Calculated properties

Within hybrid DFT (HSE06), the (N(O) + F(O)) complex in zircon (ZrSiO4) is found to have a metastable transition level above valence band (+4/+3) of 0.55 eV, a metastable transition level below conduction band (+4/+3) of 5.90 eV, a metastable transition level above valence band (+3/+2) of 0.83 eV, a metastable transition level below conduction band (+3/+2) of 5.62 eV, a metastable transition level above valence band (0/-1) of 6.06 eV and a metastable transition level below conduction band (0/-1) of 0.39 eV.
Within hybrid DFT (HSE06), PdLa2Se3 in #62 is found to have a calculated band gap of 0.77 eV.
ordered In0.75Ga0.25P in #215 was studied in hybrid DFT (HSE06), where its lattice thermal conductivity in its best direction at 300 K by the Boltzmann equation in HSE06 equals 54.57 W/(m K).
Within DFT (r2SCAN), Co13Fe2 in #2 is found to have a magnetisation of 2.08 T and a spin polarisation at Fermi level of -61 %.
NbTi3P5 in #156 was studied in r²SCAN+rVV10, where its formation energy equals -1.09 eV/atom.
Within r²SCAN+rVV10, SnGaAgTe4 in #82 is found to have a formation energy of -0.25 eV/atom.
Within PBE0, Bi2Sr2O5 in #62 is found to have a calculated band gap of 3.94 eV.
Within DFT-PBEsol, GaNaRb2I4 in #10 is found to have a lowest optical phonon at the zone centre (negative if imaginary) of 25.86 cm⁻¹, a mean electronic relative permittivity of 3.829 and a long-wavelength refractive index (mean over directions) of 1.957.
Within DFT (r2SCAN), Al2Co6Hf3 in #229 is found to have a formation energy of -0.36 eV/atom.
Within r²SCAN+rVV10 with HSE06 band edges, Tl(0001) on a Li2O(111) (antifluorite type) substrate is found to have an electron barrier of 4.83 eV.
ZnLi2GeS2Se2 in #5 was studied in DD-PBE0, where its calculated smallest direct gap equals 3.063 eV.
OsK2O2Cl4 in #139 was studied in r²SCAN shifted to the HSE06 gap, where its onset of direct absorption at 1 per μm equals 4.63 eV, its calculated onset above band gap equals 1.29 eV, its onset of direct absorption at 10 per μm equals 4.73 eV, its direct absorption at 589 nm equals 0.00 per μm and its efficiency of an ideal solar cell 0.5 μm thick by direct absorption equals 0.2 %.
strontium aluminum niobate in #225 was studied in DFT (r2SCAN), where its rms displacement along one axis at 298 K (Sr) equals 0.078 Å, its rms displacement along one axis at 298 K (Al) equals 0.057 Å, its rms displacement along one axis at 298 K (Nb) equals 0.052 Å and its rms displacement along one axis at 298 K (O) equals 0.083 Å.
Within r²SCAN with spin–orbit coupling, KFe(SO4)2·H2O in P21/m is found to have a magnetic anisotropy constant of 0.075 MJ/m³ and a magnetic anisotropy energy of 0.084 meV per magnetic atom.
Within r²SCAN+rVV10 shifted to the HSE06 gap, C24H22Na2O12P4 in #2 is found to have a refractive index at long wavelengths of 1.81, an electronic permittivity of 3.28, a refractive index at 589 nm of 1.88, a birefringence at long wavelengths of 0.386, a birefringence at 589 nm of 0.489 and a Abbe number of 15.
Within DFT (r2SCAN), the interface between V2B3 and diamond(111) is found to have an interface energy of 3.90 J/m².
The (Y(Hf) + Sc(Hf)) complex in ordered Hf0.5Zr0.5O2 in #7 (chemically ordered alloy) was studied in DFT (r2SCAN) (remark: the host may rearrange around Sc_Hf–Y_Hf(+1)), where its transition level above valence band (+1/0) equals -0.07 eV.
Within Boltzmann equation in r²SCAN+rVV10, ordered Mg0.5Cd0.5Te in #160 is found to have a share of the lattice thermal conductivity that is tunnelling between modes at 300 K by the Boltzmann equation in r2SCAN of 1.00 %, a ratio of the best direction's lattice thermal conductivity to the worst's at 300 K by the Boltzmann equation in r2SCAN of 1.15, a lattice thermal conductivity in its worst direction at 300 K by the Boltzmann equation in r2SCAN of 5.27 W/(m K), a mean width of the phonons, as a share of their frequency, at 300 K by the Boltzmann equation in r2SCAN of 1.40 % and a mean lattice thermal conductivity in r2SCAN with dispersion forces at 300 K of 5.8 W/(m K).
Within RPA+ on HSE06's orbitals, Sn migration by the interstitial mechanism in AlAs (zinc-blende, charge +2) is found to have a migration barrier (in all three dimensions) of 0.99 eV.
Within r²SCAN with HSE06 band edges, the C(P) defect in ordered ZnSnAs0.5P1.5 in #5 (2b site (0, 0.78, 0.5), under growth conditions most favorable to the defect) is found to have a formation energy with Fermi level in mid gap of 2.24 eV.
Within vdW-DF2, the Te(As) defect in K3BAs2 in #15 (substituted fraction x = 1/8) (remark: doubtful: it includes the strain energy of another functional's geometry) is found to have a substitution energy of 0.60 eV.
Within DFT (r2SCAN), a (11-20) slab of GaMn3Cr2 in #164 is found to have a work function of 4.43 eV.
The (V(Mg) + Ti(Mg)) complex in periclase (magnesia) was studied in hybrid DFT (HSE06), where its binding energy (positive if they attract) (Fermi level at the valence band's top) equals 0.27 eV, its binding energy (positive if they attract) (Fermi level at mid-gap) equals 1.77 eV, its binding energy (positive if they attract) (Fermi level at the conduction band's bottom) equals 0.17 eV and its binding energy (positive if they attract) (between neutral defects) equals 8.18 eV.
PrCm5N6 in C2/m was studied in DFT (r2SCAN), where its volume equals 16.2 Å³/atom.